First-principles data

formula & symmetry & method & remark & result \\
\hline
ScSbS$_3$ & R$\bar{3}$m & r²SCAN+rVV10 & - & unit cell volume (hexagonal axes, 30 atoms) 688.8 Å³ \\
La2Cu4GeSb3 & P-4m2 & r2SCAN & - & unit cell volume 209.4 Å³; number of formula units Z 1; volume per atom 20.94 Å³ \\
Cu$_2$Ga$_2$O$_5$ & Cmc2$_1$ & r2SCAN & - & unit cell volume (36 atoms) 347.4 Å³ \\
SrO & P$\bar{3}$m1 & revTPSS & - & unit cell volume 240.9 Å³; number of formula units Z 7 \\
AlSc4Zr & P4/mmm & optB88-vdW & - & unit cell volume 133.2 Å³; number of formula units Z 1 \\
Pb$_2$SnS$_2$Se & I4mm & r²SCAN+rVV10 & - & unit cell volume (Z = 2) 318.8 Å³ \\
Ca$_3$Al$_2$S$_5$Se & R3 & SevenNet-l3i5 (machine-learned potential) & - & unit cell volume (hexagonal axes) 877.0 Å³; number of formula units Z 3 \\
BaGe5 & Imma & r2SCAN & - & unit cell volume 571.7 Å³; number of atoms in the cell 24 \\
InGaB$_2$P$_4$ & P1 & PBEsol & - & unit cell volume 130.7 Å³; number of atoms in the cell 8 \\
CuZr & R-3m & PET-MAD-S 1.6 (machine-learned potential) & doubtful: it relaxed to a cell whose proportions differ from the given one's by over 8% & unit cell volume (hexagonal axes, Z = 3) 107.9 Å³ \\
Cd$_2$SSe & R$\bar{3}$m & PBE & - & unit cell volume (hexagonal axes) 264.6 Å³; number of formula units Z 3 \\
ScNbCo$_2$Sb$_2$ & I$\bar{4}$2d & PBE & - & unit cell volume (Z = 4) 434.4 Å³; volume per atom 18.10 Å³ \\
AuAgSn8 & C222 & PBE & - & unit cell volume 538.5 Å³; number of formula units Z 2; volume per atom 26.92 Å³ \\
Ga$_3$NAs$_2$ & Imm2 & PBEsol & - & unit cell volume (12 atoms) 218.6 Å³; volume per atom 18.22 Å³ \\
CaLu2ZrSeS5 & Cm & r²SCAN+rVV10 & - & unit cell volume (Z = 2) 496.8 Å³ \\
MgCd$_2$SeTe$_2$ & P3m1 & PET-OMat-S (machine-learned potential) & - & unit cell volume 199.1 Å³; number of formula units Z 1 \\
WIr & P4/mmm & OFR2 & - & unit cell volume 29.59 Å³; number of formula units Z 1; volume per atom 14.80 Å³ \\
C$_7$H$_9$N & P4$_3$ & r²SCAN+rVV10 & - & unit cell volume 569.8 Å³; number of formula units Z 4; volume per atom 8.380 Å³ \\
V$_3$Mo$_3$Si$_2$ & R32 & PBEsol & - & unit cell volume (hexagonal axes) 321.7 Å³; number of atoms in the cell 24 \\
CdGeZn$_2$O$_4$ & P2/m & r2SCAN & - & unit cell volume (Z = 1) 91.41 Å³ \\
α-SnSe & Pnma & rev-vdW-DF2 & - & unit cell volume 218.8 Å³; number of atoms in the cell 8 \\
Ti$_2$Ni$_5$Pt & Ama2 & r2SCAN & - & unit cell volume (Z = 4) 386.6 Å³; volume per atom 12.08 Å³ \\
LiInSnTe$_3$Se & P1 & r2SCAN & - & unit cell volume 235.4 Å³; number of atoms in the cell 7; volume per atom 33.63 Å³ \\
Ti$_5$Pt$_4$NiGe$_5$ & R3m & r2SCAN & - & unit cell volume (hexagonal axes, 45 atoms) 766.7 Å³ \\
CaAuF$_7$ & P$\bar{1}$ & r2SCAN & - & unit cell volume 240.5 Å³; number of atoms in the cell 18 \\
MnS & Fm$\bar{3}$m & PBE & - & unit cell volume (8 atoms) 131.6 Å³; volume per atom 16.45 Å³ \\
MgZn$_2$O$_3$ & Cmc2$_1$ & rigid-ion Morse (force field) & - & unit cell volume (24 atoms) 282.6 Å³ \\
Ti$_4$AgAl$_3$ & I4/mmm & r²SCAN+D3(BJ)-ATM & - & unit cell volume 255.6 Å³; number of formula units Z 2; volume per atom 15.98 Å³ \\
B2 FeRh & Pm-3m & SCAN & - & unit cell volume (2 atoms) 26.28 Å³ \\
CaAl2As2 & P63/mmc & PBEsol & - & unit cell volume 229.0 Å³; number of atoms in the cell 10 \\
β1-Mg$_3$In & - & r²SCAN+rVV10 & - & unit cell volume (hexagonal axes) 1056 Å³; number of atoms in the cell 48 \\
In$_6$Se$_7$ & P2$_1$/m & LDA & - & unit cell volume (26 atoms) 641.9 Å³ \\